DFT results

Q: What does r2SCAN give for tetragonal ScGaMoO6 [#102] (remark: signs depend on the cell's orientation)?
A: The SHG coefficient d33 is -7.93 pm/V and the SHG coefficient d31 is -5.19 pm/V.

Task: estimate the r2SCAN result for cubic Sc4Ni3Ru [#229].
Answer: B0 126 GPa

Q: What does r2SCAN give for orthorhombic Li2CuRuF8 [#65]?
A: The ΔE to next VB (same spin) is 0.06 eV.

Task: estimate the r2SCAN result for orthorhombic Sr3Pt4Zn4 [#71].
Answer: volume-normalized absorption cross section of a small nanosphere in water (400–700 nm) 21 μm²/μm³ and volume-normalized absorption cross section of a small nanosphere in water (700–1350 nm) 7.4 μm²/μm³

Task: estimate the r2SCAN result for tetragonal NbPd9Sn2 [#123].
Answer: real part of the dielectric constant at a wavelength of 633 nm -1.3 and ε″(633 nm) 35

Task: estimate the r²SCAN+U result for monoclinic MnBO3 [#15] (T/K = 600).
Answer: lattice thermal conductivity along the a axis 5.9 W/mK, b-direction phonon thermal conductivity kph 10 W/mK and phonon thermal conductivity parallel to c 4.0 W/mK

Task: estimate the r²SCAN+rVV10 result for cubic TiRh7 [#225].
Answer: heat of formation -0.35 eV/atom

Q: What does derived from HSE06, and from the study of self-trapping (r²SCAN, with the carrier's self-interaction removed), with any spin-orbit correction give for triclinic Ba5TaMo4O9F21 [#1]?
A: The computed energy gap, corrected for any spin-orbit coupling, minus the depth of the self-trapped hole (STH) state measured from the VBM is 1.69 eV.

Task: estimate the r²SCAN+rVV10 result for monoclinic HfVS4 [#12].
Answer: shear modulus G 25.2 GPa, E 62.4 GPa, negative ratio of transverse to axial strain 0.24, mass per unit volume 4.92 g cm⁻³, bulk modulus B 31.4 GPa and universal anisotropy index A^U 3.5

Task: estimate the r²SCAN+rVV10 result for monoclinic Na2TcBr6 [#14].
Answer: specific heat cv at 298 K 0.348 J/g·K

Task: estimate the r²SCAN+rVV10 result for trigonal CsLiTcI6 [#149].
Answer: (Vxx − Vyy)/Vzz at the Tc site 0.51, magnitude of the Tc quadrupole coupling constant 0.339 MHz, highest NQR transition frequency for Tc 0.055 MHz, principal EFG component Vzz at the I site 49.9 ×10²¹ V/m², (Vxx − Vyy)/Vzz at the I site 0.12 and magnitude of the I quadrupole coupling constant 830 MHz

Task: estimate the r2SCAN result for monoclinic ZnBeSe2 [#8].
Answer: stiffness coefficient c11 141 GPa, stiffness coefficient c12 31.8 GPa, stiffness coefficient c13 43.0 GPa, stiffness coefficient c22 130 GPa, stiffness coefficient c23 49.3 GPa and stiffness coefficient c33 128 GPa

Q: What does r2SCAN give for triclinic ZnGa5Al2 [#2]?
A: The unscreened intraband plasma energy is 10.69 eV, the unscreened plasma energy (minimum over polarisation directions) is 10.21 eV, the ħω of the lowest plasmon is 14.27 eV, the localised surface plasmon Q factor (−ε1/ε2) for 633 nm light is 3.4, the solar-weighted absorptance of an optically thick sample is 7 % and the fraction of daylight transmitted by a 10-nm-thick film is 8 %.

Task: estimate the WC result for cubic Cu3Ge [#221].
Answer: heat of formation -0.01 eV/atom

Task: estimate the r2SCAN result for Ca3Se2S [Immm].
Answer: V/N 25.1 Å3/atom

Q: What does r2SCAN give for the (11-23) surface of LuZn3GaO6 [R3m]?
A: The surface energy σ is 1.37 J/m^2.

Task: estimate the DD-PBE0 result for tetragonal Al2B3N5 [#119] (at 8 gigapascals).
Answer: computed minimum direct band gap 5.170 eV

Q: What does SG4 give for TiV2Ga4 [I4/mmm]?
A: The heat of formation is -0.40 eV/atom.

Task: estimate the r²SCAN+U result for cubic Ba2NiRuO6 [#225].
Answer: Im ε_inter at ħω = 3 eV 5.1 and Im ε_inter at ħω = 5 eV 3.1

Task: estimate the r²SCAN+rVV10 result for tetragonal Fr2NbBr5Cl [#107].
Answer: computed min. direct gap 0.42 eV and computed band-gap energy (incl. SOC) 0.41 eV

Task: estimate the r2SCAN result for monoclinic CaPd2Sn2 [#12].
Answer: plasma frequency ωp 4.77 eV, r.m.s. Fermi speed 7.94 ×10⁵ m/s, ρ·λ 17.9 ×10⁻¹⁶ Ω m², smallest intraband plasma frequency 4.22 eV, Drude plasma energy (maximum over directions) 5.27 eV and ρ0λ along the best axis 15.9 ×10⁻¹⁶ Ω m²

Q: What does the RPA on formation and cohesion (on r²SCAN's orbitals) give for Rh(NO2)3 [R3]?
A: The E_f (RPA) is -0.22 eV/atom and the RPA cohesive energy is 3.69 eV/atom.

Task: estimate the r²SCAN + SOC result for tetragonal BaSrAg2Se2F2 [#99].
Answer: conductivity-to-relaxation-time ratio (undoped, a direction, 900 K) 0.00050 ×10¹⁸ per Ω m s and σcc/τ at zero doping and T = 900 K 0.00024 ×10¹⁸ per Ω m s

Q: What does r2SCAN give for hexagonal Ni3Ir [#194]?
A: The reflectivity (450 nm) is 67 %, the reflectivity (550 nm) is 66 %, the reflectivity (633 nm) is 68 % and the reflectivity (650 nm) is 68 %.